Compound, Symmetry, Method, Visible light transmittance of a 10 nm film [%], Width of the photon-energy range with hyperbolic dispersion [eV], Average interband ε₂ between 800 and 2500 nm
triclinic KI₄, P1, r2SCAN+rVV10, 83, 2.59, 0.94